Simulation summary

## BaCu2Sb4 [Fddd]
r²SCAN+rVV10 results
interband ε2 (3 eV): 16
interband ε2 (5 eV): 7.6

## Sr2PN3 [Cmcm]
DFT-HSE06 results
calculated band gap: 2.83 eV

## SrLaAgSe3 [Cmcm]
DFT-r2SCAN results
volume: 27.8 Å³/atom

## CaScPd [P4/nmm]
DFT-r2SCAN results
permittivity at 633 nm (ε1): -7.0
permittivity at 633 nm (ε2): 13

## La5In2Ge [Pbam]
DFT-r2SCAN results
absorption of a small sphere in water (400 to 700 nm): 17 μm²/μm³
absorption of a small sphere in water (700 to 1350 nm): 5.1 μm²/μm³

## HfTi2GaC [P4/mmm]
DFT-r2SCAN results
quadrupole coupling size (Ti): 79.9 MHz
highest NQR line (Ti): 17.1 MHz
field gradient Vzz (Ga): 2.33 ×10²¹ V/m²
field gradient's asymmetry (Ga): 0.00
quadrupole coupling size (Ga): 9.65 MHz
highest NQR line (Ga): 4.83 MHz

## crystalline Mo3TiC4 on amorphous ZrO2 with 2 O/nm² between them
DFT-r2SCAN results
remark: a learned potential made the glass; this method failed its lab check
effective work function: 4.879 eV

## NiRh18Zn10B8 [P4/mbm]
DFT-r2SCAN results
electrons per atom (filled shells, Ni 3d): 8.6
band centre from the Fermi level (filled shells, Ni 3d): -2.10 eV
electrons per atom (filled shells, Rh 4d): 8.4
band centre from the Fermi level (filled shells, Rh 4d): -2.97 eV
electrons per atom (filled shells, Zn 3d): 10
band centre from the Fermi level (filled shells, Zn 3d): -7.25 eV

## Rb2K2CdBi2 [R-3m], biaxially strained by +2% in the (10-10) plane
SCAN results
calculated band gap: 0.44 eV

## MnInZrF7 [Cmcm]
r²SCAN+U results
electron mass (along a): 0.85 m_e
electron mass (along c): 1.3 m_e
electron mass (along b): 2.0 m_e

## Tl2Po5 [C2/m]
r²SCAN+rVV10 results
interband ε2 (0.5 eV): 48
interband ε2 (0.75 eV): 20
interband ε2 (1 eV): 15
interband ε2 (1.25 eV): 17
interband ε2 (1.5 eV): 21
interband ε2 (2 eV): 22

## stannic fluoride (SnF4) [I4_1/amd]
DFT-r2SCAN results
electron Frohlich coupling: 3.21
electron polaron binding: 166 meV
electron polaron mass: 0.95 m_e
hole Frohlich coupling: 8.64
mean longitudinal polar phonon: 49 meV

## Ba6Pt2S [R-3]
DFT-r2SCAN results
elastic constant (C15): 1.0 GPa

## Ta5Mo2 [P-1]
DFT-r2SCAN results
states at the Fermi level: 0.97 per eV per atom

## Cd2Si2As3P [C2]
DFT-r2SCAN results
largest longitudinal e: 0.11 C/m²
largest longitudinal d: 1.0 pC/N
largest shear d: 3.2 pC/N
size of hydrostatic d: 0.3 pC/N
largest longitudinal g: 8.7 mV m/N
largest thickness coupling k2: 0.1 %

## RuRh3Sn8 [P422]
DFT-r2SCAN results
remark: doubtful
energy of mixing from RuSn2 and RhSn2 in the I4/mcm structure: -4.970 meV/atom